{"compound": "Hf3FeCo8", "space_group": "R3m, #160", "method": "DFT (r2SCAN)", "elastic shear modulus [GPa]": 78.0, "elastic modulus (E) [GPa]": 205, "ν": 0.31, "crystallographic density D_x [g/cc]": 11.2, "bulk modulus (K) [GPa]": 185, "universal elastic anisotropy index": 0.79}
{"compound": "CoRu3", "space_group": "P63/mmc, #194", "method": "DFT (LDA)", "elastic shear modulus [GPa]": 182, "elastic modulus (E) [GPa]": 466}
{"compound": "Tl2Ti2O7", "space_group": "C2/m, #12", "method": "DFT (r2SCAN)", "elastic shear modulus [GPa]": 31, "elastic modulus (E) [GPa]": 85}
{"compound": "Sc4ZrN5", "space_group": "I4/mmm, #139", "method": "DFT (r2SCAN)", "elastic shear modulus [GPa]": 174, "elastic modulus (E) [GPa]": 414}
{"compound": "CeN2", "space_group": "C2/c, #15", "method": "DFT (r2SCAN)", "elastic shear modulus [GPa]": 56, "elastic modulus (E) [GPa]": 145}
{"compound": "Fe3ZnC", "space_group": "R-3m", "method": "DFT (r2SCAN)", "elastic shear modulus [GPa]": 93, "elastic modulus (E) [GPa]": 233}
{"compound": "ErWB4", "space_group": "Pbam", "method": "DFT (r2SCAN)", "elastic shear modulus [GPa]": 208, "elastic modulus (E) [GPa]": 482, "ν": 0.16, "crystallographic density D_x [g/cc]": 10.5, "bulk modulus (K) [GPa]": 234, "universal elastic anisotropy index": 0.03}
{"compound": "Y12Ni5In", "space_group": "Immm", "method": "DFT (r2SCAN)", "elastic shear modulus [GPa]": 26.6, "elastic modulus (E) [GPa]": 69.2, "ν": 0.30, "crystallographic density D_x [g/cc]": 5.47, "bulk modulus (K) [GPa]": 57.9, "universal elastic anisotropy index": 0.17}
{"compound": "Ti6Ga2N", "space_group": "P-3m1, #164", "method": "DFT (r2SCAN)", "elastic shear modulus [GPa]": 71, "elastic modulus (E) [GPa]": 182}
{"compound": "Cu2ZnGeSe2S2", "space_group": "Pmn21", "method": "DFT (r2SCAN)", "elastic shear modulus [GPa]": 33.5, "elastic modulus (E) [GPa]": 87.3, "ν": 0.30, "crystallographic density D_x [g/cc]": 5.03, "bulk modulus (K) [GPa]": 73.6, "universal elastic anisotropy index": 0.29}
{"compound": "V2O3F", "space_group": "Cmcm, #63", "method": "r2SCAN+U", "elastic shear modulus [GPa]": 60.7, "elastic modulus (E) [GPa]": 159, "ν": 0.31, "crystallographic density D_x [g/cc]": 4.32, "bulk modulus (K) [GPa]": 114, "universal elastic anisotropy index": 3.3, "experiment": "V2O3F (rutile, P42/mnm): density = 4.57 g/cm³ (X-ray density, X-ray cell)"}
{"compound": "Sc2Cu4As5", "space_group": "I4/mmm", "method": "DFT (r2SCAN)", "elastic shear modulus [GPa]": 44.6, "elastic modulus (E) [GPa]": 117, "ν": 0.31, "crystallographic density D_x [g/cc]": 6.60, "bulk modulus (K) [GPa]": 103, "universal elastic anisotropy index": 0.34}
{"compound": "Hf2Cu4ZnAl", "space_group": "P-3m1, #164", "method": "DFT (r2SCAN)", "elastic shear modulus [GPa]": 71.0, "elastic modulus (E) [GPa]": 183, "ν": 0.29, "crystallographic density D_x [g/cc]": 9.82, "bulk modulus (K) [GPa]": 144, "universal elastic anisotropy index": 0.07}
{"compound": "Cu2Cd2Zn2GeS7", "space_group": "Imm2", "method": "DFT (r2SCAN)", "elastic shear modulus [GPa]": 28, "elastic modulus (E) [GPa]": 74}
{"compound": "YIrAs", "space_group": "P-62m", "method": "DFT (r2SCAN)", "elastic shear modulus [GPa]": 64.5, "elastic modulus (E) [GPa]": 170, "ν": 0.32, "crystallographic density D_x [g/cc]": 10.8, "bulk modulus (K) [GPa]": 154, "universal elastic anisotropy index": 0.05}
{"compound": "AgAuS", "space_group": "P21/m, #11", "method": "r2SCAN+rVV10", "elastic shear modulus [GPa]": 12.2, "elastic modulus (E) [GPa]": 33.3, "ν": 0.37, "crystallographic density D_x [g/cc]": 8.52, "bulk modulus (K) [GPa]": 39.0, "universal elastic anisotropy index": 7.9, "experiment": "AgAuS (petrovskaite): density = 9.44 g/cm³ (X-ray density)"}
{"compound": "MgGa8Al2", "space_group": "P-1", "method": "DFT (r2SCAN)", "elastic shear modulus [GPa]": 12.9, "elastic modulus (E) [GPa]": 35.9, "ν": 0.39, "crystallographic density D_x [g/cc]": 5.47, "bulk modulus (K) [GPa]": 55.7, "universal elastic anisotropy index": 0.90}
{"compound": "BaSeS3", "space_group": "P21/m, #11", "method": "r2SCAN+rVV10", "elastic shear modulus [GPa]": 10.0, "elastic modulus (E) [GPa]": 26.9, "ν": 0.34, "crystallographic density D_x [g/cc]": 3.89, "bulk modulus (K) [GPa]": 25.2, "universal elastic anisotropy index": 4.8}
{"compound": "V3PtB4", "space_group": "Pmmm, #47", "method": "DFT (r2SCAN)", "elastic shear modulus [GPa]": 164, "elastic modulus (E) [GPa]": 410, "ν": 0.25, "crystallographic density D_x [g/cc]": 8.63, "bulk modulus (K) [GPa]": 273, "universal elastic anisotropy index": 0.44}
{"compound": "ZnAu2SiO4", "space_group": "Pc, #7", "method": "DFT (r2SCAN)", "elastic shear modulus [GPa]": 23, "elastic modulus (E) [GPa]": 63}
{"compound": "BeSi2O5", "space_group": "Ccc2, #37", "method": "r2SCAN+rVV10", "elastic shear modulus [GPa]": 59, "elastic modulus (E) [GPa]": 141}
{"compound": "CaLa2TiO6", "space_group": "P21/c", "method": "DFT (r2SCAN)", "elastic shear modulus [GPa]": 69.9, "elastic modulus (E) [GPa]": 181, "ν": 0.30, "crystallographic density D_x [g/cc]": 5.65, "bulk modulus (K) [GPa]": 150, "universal elastic anisotropy index": 0.26}
{"compound": "Sc2Mn12Si7", "space_group": "P-6, #174", "method": "DFT (r2SCAN)", "elastic shear modulus [GPa]": 67.4, "elastic modulus (E) [GPa]": 161, "ν": 0.19, "crystallographic density D_x [g/cc]": 5.30, "bulk modulus (K) [GPa]": 86.1, "universal elastic anisotropy index": 1.1}
{"compound": "NbW3S8", "space_group": "Pmm2, #25", "method": "r2SCAN+rVV10", "elastic shear modulus [GPa]": 39.2, "elastic modulus (E) [GPa]": 96.8, "ν": 0.23, "crystallographic density D_x [g/cc]": 6.78, "bulk modulus (K) [GPa]": 44.5, "universal elastic anisotropy index": 6.4}